Simulation summary

formula  space group  functional  result
Ag1 B1 F4  Cmcm, No. 63  PET-MAD-S 1.6+D3(BJ) (machine-learned potential)  unit cell volume (Z = 4) 313.8 Å³
Cd1 O2 Sn1  P4/nmm, No. 129  rev-vdW-DF2  volume of the unit cell (8 atoms) 142.9 Å³